Calculated properties

According to r2SCAN+rVV10 with HSE06 band edges, an indium vacancy defect (Vac_In) in Ag1 In3 P2 Se2 (space group P-4m2, No. 115) (Wyckoff position 1d (0, 0, 0.5), growth conditions most favorable for the defect) has a defect formation energy at the valence band maximum (q = +1) of 2.32 eV, a defect formation energy at the valence band maximum (q = 0) of 2.98 eV and a defect formation energy at the valence band maximum (q = -3) of 5.19 eV. According to r2SCAN+rVV10, Br1 Cl5 Rb2 Si1 (space group I4mm, No. 107) has a principal EFG component Vzz at the Rb site of -0.93 ×10²¹ V/m², an electric field gradient asymmetry η at the rubidium nucleus of 0.00, a Rb NQCC (absolute value) of 3.00 MHz, a highest NQR transition frequency for Rb of 1.50 MHz, a principal EFG component Vzz at the Si site of 0.29 ×10²¹ V/m² and an electric field gradient asymmetry η at the silicon nucleus of 0.00.